First-principles data

compound; symmetry; theory; reflectance (450 nm) [%]; reflectance (550 nm) [%]; reflectance (633 nm) [%]; reflectance (650 nm) [%]
ThMoB4; Cmmm; r²SCAN; 43; 43; 46; 46
LaCu2GaGe; P4/nmm; r²SCAN; 43; 45; 49; 49